Calculated properties

Rb4Lu3BiO8 in P63/mmc was studied in r2SCAN+rVV10, where its volume of the conventional unit cell (32 atoms) equals 532.2 Å³.
ZnNa2O2 in I4/mmm, tetragonal was studied in OFR2, where its volume of the conventional unit cell equals 140.2 Å³ and its number of formula units Z equals 2.
RuNb in P4/nmm, tetragonal was studied in AM05, where its volume of the conventional unit cell (Z = 2) equals 62.24 Å³.
ZnPtTiMg in F-43m, cubic was studied in r²SCAN, where its volume of the conventional unit cell equals 248.2 Å³, its number of formula units Z equals 4 and its volume per atom equals 15.51 Å³.
Within r²SCAN, Zn3Al3As2PS3 in Cm is found to have a volume of the conventional unit cell of 499.4 Å³ and a number of atoms in the cell of 24.
Within r²SCAN, KGaO2 in Ima2 is found to have a volume of the conventional unit cell (Z = 4) of 245.9 Å³ and a volume per atom of 15.37 Å³.
Zr2CaSrO6 in P4/mmm, tetragonal was studied in GGA-PBE, where its volume of the conventional unit cell equals 142.6 Å³ and its number of formula units Z equals 1.
Within r²SCAN, HgBaCs2F6 in Fm-3m, cubic is found to have a volume of the conventional unit cell of 892.0 Å³ and a number of atoms in the cell of 40.
Within r²SCAN, AlAgY in P-62m, hexagonal is found to have a volume of the conventional unit cell of 191.4 Å³ and a number of atoms in the cell of 9.
Within PBE+D4, ZnCdS2 in R3m, rhombohedral is found to have a volume of the conventional unit cell (hexagonal axes) of 267.7 Å³ and a number of formula units Z of 3.
Within r²SCAN, ZrAu2Zn in Pmmn is found to have a volume of the conventional unit cell of 142.1 Å³ and a number of formula units Z of 2.
Within r²SCAN, LaCN2Cl in P2_1/m, monoclinic is found to have a volume of the conventional unit cell (10 atoms) of 160.8 Å³.